First-principles data

Formula & Space group & Functional & Result \\
\hline
orthorhombic Rh$_{2}$Si & #62 & RPBE & unit cell volume 163.8 Å³; number of formula units Z 4 \\
rhombohedral scandium orthoaluminate & #161 & DFT-PBEsol & unit cell volume (hexagonal axes, 30 atoms) 291.0 Å³ \\
tetragonal aluminium thiophosphate & #82 & r²SCAN+rVV10 & unit cell volume 265.1 Å³; number of formula units Z 2 \\
tetragonal Ni$_{3}$Ga$_{2}$Al & #123 & r²SCAN+rVV10 & unit cell volume (Z = 1) 70.49 Å³ \\
beta-NaFeO2-type lithium gallium sulfide & - & optB88-vdW & unit cell volume 324.0 Å³; number of formula units Z 4 \\
AlLi & P-6m2 & DFT-PBE & unit cell volume 32.60 Å³; number of atoms in the cell 2 \\
RbInH2 & Cmcm & r²SCAN+rVV10 & unit cell volume 368.2 Å³; number of formula units Z 4 \\
orthorhombic BaSr$_{2}$Ge & #63 & DFT-r2SCAN & unit cell volume (Z = 4) 686.7 Å³ \\
Ge2Si & I41/amd & optB86b-vdW & unit cell volume (Z = 4) 270.6 Å³ \\
tetragonal BaSrGe$_{2}$N$_{4}$ & #82 & AM05 & unit cell volume 243.1 Å³; number of formula units Z 2; volume per atom 15.19 Å³ \\
trigonal Zn$_{2}$SeTe & #156 & Stillinger-Weber (force field) & unit cell volume (4 atoms) 102.6 Å³ \\
triclinic RhZn$_{16}$Sn$_{15}$As$_{24}$N$_{8}$ & #1 & DFT-r2SCAN & unit cell volume 1373 Å³; number of atoms in the cell 64 \\
tetragonal Mg$_{3}$RhCu$_{2}$ & #123 & PET-OMAD-S (machine-learned potential) & unit cell volume 89.61 Å³; number of formula units Z 1 \\
hexagonal MoSeTe & #187 & PBE+D3(BJ) & unit cell volume 130.9 Å³; number of formula units Z 2 \\
BaSrScBiO6 & R3 & SOGGA & unit cell volume (hexagonal axes, Z = 3) 423.1 Å³ \\
tetragonal ScMgGe & #139 & DFT-r2SCAN & unit cell volume 235.4 Å³; number of atoms in the cell 12; volume per atom 19.62 Å³ \\
DyAuIn & P-62m & DFT-PBE & unit cell volume (9 atoms) 208.3 Å³ \\
cubic TiTaMoIr & #216 & DFT-PBEsol & unit cell volume (16 atoms) 246.2 Å³ \\
tetragonal SrSe$_{2}$ & #139 & DFT-r2SCAN & unit cell volume (Z = 2) 185.3 Å³ \\
triclinic CoNi$_{3}$Pt$_{4}$Se$_{16}$ & #1 & r²SCAN+rVV10 & unit cell volume 467.5 Å³; number of formula units Z 1 \\
tetragonal KNiCoTe$_{2}$ & #119 & DFT-r2SCAN & unit cell volume (Z = 2) 243.9 Å³ \\
rhombohedral MgCdZn$_{3}$O$_{5}$ & #160 & DFT-PBE & unit cell volume (hexagonal axes) 393.7 Å³; number of formula units Z 3 \\
rock-salt zirconium monocarbide & - & DFT-PBE & unit cell volume (8 atoms) 105.4 Å³ \\
orthorhombic Sc$_{2}$Si$_{2}$B & #65 & DFT-r2SCAN & unit cell volume 323.2 Å³; number of atoms in the cell 20; volume per atom 16.16 Å³ \\
tetragonal GeZr$_{2}$O$_{6}$ & #139 & SevenNet-0 (machine-learned potential) & unit cell volume 194.8 Å³; number of atoms in the cell 18; volume per atom 10.82 Å³ \\
monoclinic Ti$_{2}$Rh$_{2}$ZnGa & #12 & DFT-r2SCAN & unit cell volume (12 atoms) 179.7 Å³ \\
cubic trimagnesium diarsenide & #224 & SCAN & unit cell volume (10 atoms) 231.8 Å³; volume per atom 23.18 Å³ \\
tetragonal CaSn$_{4}$Te$_{5}$ & #129 & r²SCAN+rVV10 & unit cell volume (20 atoms) 637.0 Å³; volume per atom 31.85 Å³ \\
orthorhombic Tl$_{2}$Cd$_{3}$Se$_{4}$ & #72 & r²SCAN+rVV10 & unit cell volume 1019 Å³; number of atoms in the cell 36 \\
BaZnSbF & P4/nmm & PET-MAD-S 1.6+D3(BJ) (machine-learned potential) & unit cell volume (Z = 2) 188.7 Å³; volume per atom 23.59 Å³ \\
rhombohedral Sr$_{2}$Au$_{3}$Ge & #166 & HSEsol & unit cell volume (hexagonal axes) 396.7 Å³; number of formula units Z 3 \\
antifluorite Mg2Sn & Fm-3m & DFT-r2SCAN & unit cell volume (Z = 4) 310.0 Å³ \\